First-principles data

GeSe (R3m) / DFT-r2SCAN / average partial charge on germanium by Bader partitioning: 0.69 e / average partial charge on selenium by Bader partitioning: -0.69 e
TiU₃K₄S₈ (R-3m) / r²SCAN+rVV10 / average partial charge on potassium by Bader partitioning: 0.80 e / average partial charge on uranium by Bader partitioning: 1.95 e / average partial charge on titanium by Bader partitioning: 1.55 e / average partial charge on sulfur by Bader partitioning: -1.32 e
V₂NbSi (Cmcm) / DFT-r2SCAN / average partial charge on niobium by Bader partitioning: 0.58 e / average partial charge on vanadium by Bader partitioning: 0.52 e / average partial charge on silicon by Bader partitioning: -1.62 e
Au₂RhY (I-4m2) / DFT-r2SCAN / average partial charge on yttrium by Bader partitioning: 1.77 e / average partial charge on rhodium by Bader partitioning: -0.48 e / average partial charge on gold by Bader partitioning: -0.64 e
Ti7Al (Fm-3m) / DFT-r2SCAN / average partial charge on titanium by Bader partitioning: 0.19 e / average partial charge on aluminum by Bader partitioning: -1.31 e
Cu₂Ge (I4/mmm) / DFT-r2SCAN / average partial charge on copper by Bader partitioning: 0.03 e / average partial charge on germanium by Bader partitioning: -0.05 e
Sn₂Ca₂Se₅ (Cmc2₁) / r²SCAN+rVV10 / average partial charge on calcium by Bader partitioning: 1.53 e / average partial charge on tin by Bader partitioning: 1.05 e / average partial charge on selenium by Bader partitioning: -1.03 e
AlGa₃La₂ (Fmmm) / DFT-r2SCAN / average partial charge on lanthanum by Bader partitioning: 1.45 e / average partial charge on gallium by Bader partitioning: -1.17 e / average partial charge on aluminum by Bader partitioning: 0.63 e
ZnKRb₂F₆ (I4/m) / DFT-r2SCAN / average partial charge on rubidium by Bader partitioning: 0.91 e / average partial charge on potassium by Bader partitioning: 0.89 e / average partial charge on zinc by Bader partitioning: 1.71 e / average partial charge on fluorine by Bader partitioning: -0.74 e
Sr2Mg12Al7 (P-3) / DFT-r2SCAN / average partial charge on strontium by Bader partitioning: 1.17 e / average partial charge on magnesium by Bader partitioning: 1.35 e / average partial charge on aluminum by Bader partitioning: -2.65 e
Ga₂AgPdSr (I-4m2) / DFT-r2SCAN / average partial charge on strontium by Bader partitioning: 1.43 e / average partial charge on palladium by Bader partitioning: -0.81 e / average partial charge on silver by Bader partitioning: -0.54 e / average partial charge on gallium by Bader partitioning: -0.04 e
ZnPt₈Y₃ (R3m) / DFT-r2SCAN / average partial charge on yttrium by Bader partitioning: 1.82 e / average partial charge on platinum by Bader partitioning: -0.73 e / average partial charge on zinc by Bader partitioning: 0.35 e
NpPaCd₂O₈ (Cmmm) / DFT-r2SCAN / average partial charge on cadmium by Bader partitioning: 1.41 e / average partial charge on protactinium by Bader partitioning: 2.96 e / average partial charge on neptunium by Bader partitioning: 2.93 e / average partial charge on oxygen by Bader partitioning: -1.09 e
Ba3PdSn3 (C2/m) / DFT-r2SCAN / average partial charge on barium by Bader partitioning: 1.20 e / average partial charge on palladium by Bader partitioning: -0.93 e / average partial charge on tin by Bader partitioning: -0.89 e
FeTe₃O₇Br (P2₁/c) / r²SCAN+U / average partial charge on iron by Bader partitioning: 1.94 e / average partial charge on tellurium by Bader partitioning: 2.42 e / average partial charge on bromine by Bader partitioning: -0.62 e / average partial charge on oxygen by Bader partitioning: -1.23 e
InTe (C2/m) / r²SCAN+rVV10 / average partial charge on indium by Bader partitioning: 0.57 e / average partial charge on tellurium by Bader partitioning: -0.57 e
InPt₂AcLi (I-4m2) / DFT-r2SCAN / average partial charge on lithium by Bader partitioning: 0.86 e / average partial charge on actinium by Bader partitioning: 1.78 e / average partial charge on platinum by Bader partitioning: -1.47 e / average partial charge on indium by Bader partitioning: 0.31 e
CuAg12Au5 (C2/m) / DFT-r2SCAN / average partial charge on copper by Bader partitioning: 0.20 e / average partial charge on silver by Bader partitioning: 0.12 e / average partial charge on gold by Bader partitioning: -0.32 e
Zn₂Au₂YLa₂Si₄ (Immm) / DFT-r2SCAN / average partial charge on lanthanum by Bader partitioning: 1.51 e / average partial charge on yttrium by Bader partitioning: 1.67 e / average partial charge on gold by Bader partitioning: -0.84 e / average partial charge on zinc by Bader partitioning: -0.52 e / average partial charge on silicon by Bader partitioning: -0.49 e
NpTl₂NaS₄ (P2/m) / r²SCAN+rVV10 / average partial charge on sodium by Bader partitioning: 0.86 e / average partial charge on thallium by Bader partitioning: 0.61 e / average partial charge on neptunium by Bader partitioning: 2.01 e / average partial charge on sulfur by Bader partitioning: -1.02 e
LaRuAsO (P4/nmm) / DFT-r2SCAN / average partial charge on lanthanum by Bader partitioning: 2.01 e / average partial charge on ruthenium by Bader partitioning: -0.20 e / average partial charge on arsenic by Bader partitioning: -0.46 e / average partial charge on oxygen by Bader partitioning: -1.35 e
Pt₅RuSc₆ (Cmmm) / DFT-r2SCAN / average partial charge on scandium by Bader partitioning: 1.65 e / average partial charge on ruthenium by Bader partitioning: -1.33 e / average partial charge on platinum by Bader partitioning: -1.72 e
CdAgCs₂Cl₅ (Cmc2₁) / r²SCAN+rVV10 / average partial charge on cesium by Bader partitioning: 0.86 e / average partial charge on silver by Bader partitioning: 0.55 e / average partial charge on cadmium by Bader partitioning: 1.22 e / average partial charge on chlorine by Bader partitioning: -0.70 e
UPa₂Na₂Se₆ (C2/m) / r²SCAN+rVV10 / average partial charge on sodium by Bader partitioning: 0.86 e / average partial charge on protactinium by Bader partitioning: 1.96 e / average partial charge on uranium by Bader partitioning: 1.79 e / average partial charge on selenium by Bader partitioning: -1.24 e